First-principles data

When AlCo₂Zr₂(1 0 0) (space group P4/mbm) (thickness t = 10.3 Å) is calculated with PBEsol, the specific surface energy is 2.23 J/m2.
When the point defect V_Cr⁰ in IrCr₃ (space group Pm-3n) (under chromium-rich conditions) is calculated with r2SCAN, the unrelaxed E_form is 2.42 eV and the change in net magnetisation is 1.1 μB.
When Al₃FeYb₂ (space group R-3m) is calculated with r2SCAN, the (ρλ)_max (worst transport axis) is 18.5 ×10⁻¹⁶ Ω m² and the spin polarization of the current is 60 %.
When double perovskite HoSr₂SbO₆ is calculated with r2SCAN, the hole eff. mass (3° from c) is 6.3 m₀, the m* of holes at 3° from the normal to (100) is 7.4 m₀ and the b-axis hole effective mass is 7.6 m₀.
When In4As3P (space group Pmm2) is calculated with r2SCAN+rVV10, the linear strain along a (%) per 1% increase in volume is 0.34, the percent change in lattice parameter b per 1% change in volume is 0.34 and the % change in c per 1% change in cell volume is 0.32.
We ran DD-RSH-CAM on the point defect Ta_Li in beta-TaLi₃O₄ (at (0.04, 0.1, 0.13), Wyckoff 8f) (remark: further charges may be stable) and found that its (4+/2+) CTL above the VBM is 5.05 eV, its (4+/2+) CTL below the CBM is 2.90 eV, its (2+/1+) CTL above the VBM is 5.44 eV, its (2+/1+) CTL below the CBM is 2.51 eV, its (1+/0) CTL above the VBM is 5.91 eV and its (1+/0) CTL below the CBM is 2.04 eV.
We ran r2SCAN+rVV10 on ScNdTe₆ (space group Pmmn) and found that its ωp,mid/ωp,max (principal values) is 1, its total solar absorptance of a smooth, flat surface is 43 %, its luminous transmittance in daylight (10 nm film) is 51 %, its plasmonic FOM (−Re ε/Im ε) at 1064 nm is 2.40, its reflectance R at λ = 1064 nm is 70 % and its polarization-dependent reflectance difference (1064 nm) is 64 points.
When the 99Ru Mössbauer spectrum of Mo2RuSi (space group Immm) is calculated with r2SCAN, the ruthenium isomer shift referenced to metallic ruthenium is -0.34 mm/s, the nuclear quadrupole coupling constant of ruthenium is 0.64 mm/s, the EFG tensor eigenvalue Vzz for Ru is 8.23 ×10²¹ V/m² and the EFG asymmetry (Ru) is 0.15.
We ran r2SCAN+rVV10 on a learned potential's paths on Bi migration by the vacancy mechanism in rhombohedral Bi2Se3 (space group R-3m) (charge: 3, path: the easiest that leads in all three directions) and found that its migration energy for three-dimensional diffusion is 1.88 eV.
When Bi₃GaHf₂ (space group P-4m2) is calculated with r2SCAN, the EFG tensor eigenvalue Vzz for Hf is -4.42 ×10²¹ V/m², the EFG asymmetry (Hf) is 0.90, the Hf quadrupolar coupling magnitude is 360 MHz, the Hf NQR frequency ν_NQR (highest line) is 70.4 MHz, the EFG tensor eigenvalue Vzz for Ga is -10.9 ×10²¹ V/m² and the EFG asymmetry (Ga) is 0.00.
When Cu₄Ti₂ZrHfSi₈ (space group I4mm) (+4.5% shear, axes [110] and [001]) is calculated with r2SCAN, the N(E) within ~0.4 eV of EF is 0.388 states/eV per atom, the strain energy per atom is 10.81 meV atom⁻¹ and the shearing stress is 5.333 GPa.
We ran r2SCAN+rVV10 on amorphous Al₀.₇₂Sr₀.₂₈O₁.₃₆ (remark: a learned potential made the glass; this method failed its lab check; its conductivities tend to be low) and found that its Allen–Feldman thermal conductivity κAF at T = 100 K is 0.435 W m-1 K-1, its Allen–Feldman thermal conductivity κAF at T = 150 K is 0.623 W m-1 K-1, its Allen–Feldman thermal conductivity κAF at T = 200 K is 0.759 W m-1 K-1, its Allen–Feldman thermal conductivity κAF at T = 250 K is 0.857 W m-1 K-1, its Allen–Feldman thermal conductivity κAF at T = 400 K is 1.02 W m-1 K-1 and its Allen–Feldman thermal conductivity κAF at T = 500 K is 1.07 W m-1 K-1.
When Zn on Se's site in MgZn3Se4 (space group P-43m) is calculated with r2SCAN with HSE06 band edges, the (2+/1+) CTL above the VBM is 1.45 eV, the (2+/1+) CTL below the CBM is 1.18 eV, the (1+/0) CTL above the VBM is 1.67 eV, the (1+/0) CTL below the CBM is 0.96 eV, the (0/1−) CTL above the VBM is 2.29 eV and the (0/1−) CTL below the CBM is 0.35 eV.
When Cs4IrH6 (space group R-3c) is calculated with r2SCAN+rVV10, the interband ε2 averaged over 800–2500 nm is 1.8.
We ran r2SCAN on Ni₄Ca₄Ge₃ (space group Cmcm) and found that its Ni 3d orbital occupancy per atom is 9.0, its band center ε_3d − EF of occupied Ni states is -1.86 eV, its Ge 4s orbital occupancy per atom is 1.6, its band center ε_4s − EF of occupied Ge states is -8.90 eV, its Ge 4p orbital occupancy per atom is 3.8 and its band center ε_4p − EF of occupied Ge states is -2.78 eV.
We ran HSE06 on Ta₂Hf₂O₉ (space group Amm2) (temperature: 300, grain: 20) and found that its lattice thermal cond. κ_latt ∥ c (T = 300 K, HSE06, Boltzmann eq.) is 15.37 W m-1 K-1.
When rhombohedral RbErS₂(0001) grown on trigonal MgI₂(0001) is calculated with r2SCAN+rVV10, the work of interfacial separation is 0.150 J/m2, the shortest nearest-neighbour distance across the interface is 3.88 Å and the interfacial dipole is -0.463 eV.
When Ba₂AsCl (space group R-3m) is calculated with r2SCAN+rVV10, the net magnetic moment μ is 0.00 μB per atom.
When the point defect Ba_Rb in Ti₂RbBr₉ (space group P2/c) (at the chemical potentials of the host's decomposition phases) is calculated with r2SCAN+rVV10 with HSE06 band edges, the formation energy in the +1 charge state with the Fermi level at the valence band maximum is -1.39 eV and the formation energy in the 0 charge state with the Fermi level at the valence band maximum is 0.50 eV.
When the point defect V_Ba in BaAl₂P₄O₁₄ (space group P-1) is calculated with r2SCAN with HSE06 band edges, the unpaired-spin count for q = 0 is 0.00, the unpaired-spin count for q = -1 is 1 and the unpaired-spin count for q = -2 is 0.00.
We ran r2SCAN on Cs2Ge2Si2O9 (space group P-3) and found that its mean surface energy of the equilibrium morphology is 0.29 J/m2, its Wulff area fraction of the main facet family is 76 %, its equilibrium crystal shape (ECS) flatness is 5.58, its elongation of the crystal's equilibrium form is 1, its Wulff crystal sphericity is 0.58 and its E_form (5 nm NP) is -2.252 eV per atom.
When amorphous Zr₀.₆₁Al₀.₂₃Hf₀.₁₆O₁.₈₈₅ is calculated with r2SCAN+rVV10 (remark: a learned potential made the glass), the density (d) is 5.748 g cm⁻³, the E-modulus is 134.422 GPa, the average cation coordination number is 6.082, the average bond length d_avg is 2.075 Å and the formation energy per atom (E_form) is -3.574 eV per atom.
When BiBa₂At (space group R-3m) is calculated with r2SCAN+rVV10, the E_above_hull is 0.0 meV atom⁻¹, the theoretical density is 6.06 g cm⁻³ and the ΔHf (incl. SOC) is -1.426 eV per atom.
When Ga₂BaSi₂ (space group Pnma) is calculated with r2SCAN, the avg. Bader vol. (Ba) is 26.4 Å3, the avg. Bader vol. (Ga) is 19.4 Å3 and the avg. Bader vol. (Si) is 24.5 Å3.
We ran r2SCAN on Al₃Fe₃Si₂ (space group P-1) and found that its B0 is 149 GPa.
When the point defect N_O in Pb₃Li₁₄Rb₂O₁₄ (space group Immm) (8l site at (0, 0.19, 0.37), under the defect's most favorable growth conditions) is calculated with r2SCAN with HSE06 band edges (remark: further charges may be stable), the formation energy (EF = Eg/2) is 4.66 eV.
When tetragonal TaMoN(001) grown on hexagonal CdS(11-20) is calculated with r2SCAN+rVV10, the shortest nearest-neighbour distance across the interface is 2.62 Å and the interfacial dipole is -1.94 eV.
When NiMn₃ (space group Pm-3m) is calculated with GAM (remark: doubtful: a missing or small moment may come from starting with too little spin, or none), the formation enthalpy is 0.48 eV per atom.
We ran r2SCAN on Ga₃Zn₄B₃O₁₃ (space group P-43n) and found that its atomic volume is 11.0 Å³/atom.
We ran r2SCAN on Sr4YbF10 (space group I4/mmm) and found that its ε′(633 nm) is 2.1 and its optical dielectric constant (imaginary part, 633 nm) is 0.60.
We ran r2SCAN on the (110) surface of WBe22 (space group Fd-3m) (ending in 5 Be over WBe6) and found that its vacuum work function is 4.47 eV.
When MnCrCaP₂ (space group I-4m2) (-1.5% equibiaxial strain in (100)) is calculated with BLYP, the net magnetic moment μ is 0.59 μB per atom.